Simulation summary

compound  symmetry  theory  isochoric heat capacity (50 K) [J/(mol K)]  isochoric heat capacity (100 K) [J/(mol K)]  isochoric heat capacity (200 K) [J/(mol K)]  isochoric heat capacity (298 K) [J/(mol K)]  isochoric heat capacity (600 K) [J/(mol K)]  isochoric heat capacity (1000 K) [J/(mol K)]
AuAsO₃  C2/m  r²SCAN  18.5  38.5  71.0  91.0  114.0  120.5
CaIn  I4/mmm  r²SCAN  23.2  39.0  46.8  48.4  49.6  49.8
AgScCr₂O₈·2H₂O  P1̄  r²SCAN  70  142  238  292  367  401
La3Sb5O12  I-43m  r²SCAN  98  214  348  412  472  488